DFT results

According to r²SCAN+rVV10, the palladium fluoride PdF5 in C2/c, monoclinic has a Pd a-axis RMS displacement at 298 K of 0.112 angstrom, a root-mean-square displacement of palladium atoms along b at 298 K of 0.112 angstrom, a 298 K rms displacement ⟨u_c²⟩^(1/2) of palladium atoms of 0.079 angstrom, a F a-axis RMS displacement at 298 K of 0.145 angstrom, a root-mean-square displacement of fluorine atoms along b at 298 K of 0.141 angstrom and a 298 K rms displacement ⟨u_c²⟩^(1/2) of fluorine atoms of 0.129 angstrom.